Simulation summary

According to r2SCAN, Pd₂GeO₆ (space group Pnnm) has an energy above the hull (EAH) of 47 meV atom⁻¹, a crystal binding energy relative to isolated atoms of 4.09 eV per atom and a ρ_calc of 6.78 g cm⁻³. At the r2SCAN level, Cs2MgF4 (space group I4/mmm) shows a Pugh ratio (K/G) of 2.01, a longitudinal sound velocity of 3.64 km s⁻¹, a v_t of 1.99 km s⁻¹, a Debye sound velocity v_D of 2.22 km s⁻¹, a Debye temperature T_D of 250 K and a lower limit of lattice thermal conductivity of 0.61 W/(m K). At the r2SCAN level, Hf₃GaC (space group Cmcm) shows a root-mean-square displacement of hafnium atoms along a at 298 K of 0.059 Å, an rms vibrational amplitude of Hf in the b direction at 298 K of 0.061 Å, a u_rms,∥c(Hf, 298 K) of 0.059 Å, a root-mean-square displacement of gallium atoms along a at 298 K of 0.081 Å, an rms vibrational amplitude of Ga in the b direction at 298 K of 0.072 Å and a u_rms,∥c(Ga, 298 K) of 0.067 Å. According to r2SCAN, Au3GeBi2 (space group Imm2) has an Im ε_inter at ħω = 0.5 eV of 97, an Im ε_inter at ħω = 0.75 eV of 79, an Im ε_inter at ħω = 1 eV of 55, an Im ε_inter at ħω = 1.25 eV of 57, an Im ε_inter at ħω = 1.5 eV of 42 and an Im ε_inter at ħω = 2 eV of 26. At the r2SCAN level, K₂Cr₃O₁₀ (space group P2₁/c) shows a calculated band gap E_g of 2.3 eV. According to PET-MAD-S 1.6 (machine-learned potential), YPd₂Pb₂ (space group I4/mmm) (remark: doubtful: it relaxed to a cell whose proportions differ from the given one's by over 8%) has a lowest ω_opt(Γ) (< 0 if imaginary) of -31.54 cm-1. According to r2SCAN, LaAg2F8 (space group I422) has a V_zz at the F nucleus of 15.4 ×10²¹ V/m² and a η_Q(F) of 0.09. According to r2SCAN, KNa₂P₃O₉ (space group P1̄) (at 300 K) has a κ_L ∥ a (within one 100 nm grain) of 1.1 W/(m K), a lattice thermal conductivity κ_L of an individual 100 nm crystallite along the b axis of 0.91 W/(m K) and a grain-interior phonon thermal conductivity parallel to c at 100 nm grain size of 0.92 W/(m K). According to HSE06, a vacant aluminum site adjacent to an yttrium atom occupying an aluminum lattice site in corundum (aluminium oxide) (remark: the host may rearrange around Y_Al–v_Al(+3); Y_Al–v_Al(+2) can rearrange into a lower defect; the host may rearrange around Y_Al–v_Al(+2); Y_Al–v_Al can rearrange into a lower defect) has a (+3/+2) level relative to the valence band maximum of 0.08 eV and a (+3/+2) level's depth below the conduction band minimum of 8.02 eV. At the r2SCAN level, Zr₈ZnC₄ (space group I4/m) shows an elastic stiffness constant C16 of 28.7 GPa. At the r2SCAN level, Pt₂ScO₆ (space group P3̄1m) shows a CIE L* of 54, a colour parameter a* of -5, a b* (CIELAB color) of -5 and a CIELAB chroma C* of 7. According to PBE0, a nitrogen atom occupying an oxygen lattice site adjacent to an aluminum atom occupying a zinc lattice site in InGaZnO₄ (indium gallium zinc oxide) (space group P2/m) (an ordered alloy) has a (+1/0) level relative to the valence band maximum of 1.72 eV. At the PBEsol level, BaIr₈P₄ (space group I4/m) (remark: without LO-TO splitting) shows a highest phonon wavenumber at q = 0 (without LO–TO splitting) of 520 cm-1. According to r2SCAN, the (0001) face of SrRh₂O₆ (space group P3̄1m) (terminated by half a layer of Sr, with 3 O beneath) has a μ_loc (topmost Rh atoms) of 0.73 μ_B. According to r2SCAN, rock salt yttrium mononitride has a vibrational free energy F_vib at T = 50 K of 55 meV atom⁻¹, a vibrational free energy F_vib at T = 100 K of 54 meV atom⁻¹, a vibrational free energy F_vib at T = 200 K of 44 meV atom⁻¹, a vibrational free energy F_vib at T = 298 K of 26 meV atom⁻¹, a vibrational free energy F_vib at T = 600 K of -67 meV atom⁻¹ and a vibrational free energy F_vib at T = 1000 K of -248 meV atom⁻¹. At the r2SCAN level, SrHBr (strontium hydride bromide) (space group P4/nmm) (at 300 K) shows a cubic-to-harmonic force ratio in percent at classical thermal displacements of 19, a percent 4-phonon contribution to τ⁻¹ of heat-carrying phonons of 22 and a Wigner coherence term as a percentage of total κ_L of 3. At the r2SCAN+rVV10 level, amorphous Si59B41 oxynitride with 52% N (remark: a learned potential made the glass; the cells have voids) shows a Born effective charge averaged over B atoms of 2.07 e, a Born effective charge averaged over N atoms of -2.08 e, a Born effective charge averaged over O atoms of -1.79 e and a Born effective charge averaged over Si atoms of 3.27 e. At the r2SCAN+rVV10 level, Bi₂ZnZrO₆ (space group P2₁/c) shows a calculated band gap E_g of 2.6 eV. According to r2SCAN+rVV10, Fm-3m CaF2(111) on I-42d MgSiAs2(110) has a W_sep of 0.56 J/m², a shortest distance across the interface of 1.69 Å and an interfacial dipole of -1.49 eV. According to r2SCAN, La₂Ga₃Si₂ (space group C2/m) has a La 5d projected DOS at the Fermi level (states/eV per La atom) of 0.45, a La 4f projected DOS at the Fermi level (states/eV per La atom) of 0.072, a Ga 4s projected DOS at the Fermi level (states/eV per Ga atom) of 0.056, a Ga 4p projected DOS at the Fermi level (states/eV per Ga atom) of 0.21 and a Si 3p projected DOS at the Fermi level (states/eV per Si atom) of 0.18. At the r2SCAN level, Nb₂Se (space group C2/m) shows a bulk modulus of 128 GPa. At the r2SCAN with HSE06 band edges level, an oxygen interstitial in AgCoO₂ (silver cobaltite) (space group P6₃/mmc) (in the growth that favours it most) (remark: further charges may be stable) shows a formation energy E_f of the defect with charge 0 for a Fermi level at the top of the valence band of 3.49 eV, a formation energy E_f of the defect with charge -1 for a Fermi level at the top of the valence band of 6.08 eV and a formation energy E_f of the defect with charge -2 for a Fermi level at the top of the valence band of 8.42 eV. According to HSE06 + SOC, holes in CuInTeS (space group R3m) has a S at carrier concentration 1e+18 cm⁻³ and T = 600 K of -30 uV/K, a S at carrier concentration 1e+19 cm⁻³ and T = 600 K of -30 uV/K, a S at carrier concentration 1e+20 cm⁻³ and T = 600 K of -27 uV/K and a S at carrier concentration 1e+21 cm⁻³ and T = 600 K of 39 uV/K. At the r2SCAN+rVV10 level, K₃CeNp₂S₆ (space group C2/m) shows a number of electrons in occupied 5f states per Np atom of 4.2, a mean energy of the filled neptunium 5f states measured from the valence band edge of -0.87 eV, a number of electrons in occupied 3p states per S atom of 4.8 and a mean energy of the filled sulfur 3p states measured from the valence band edge of -3.32 eV.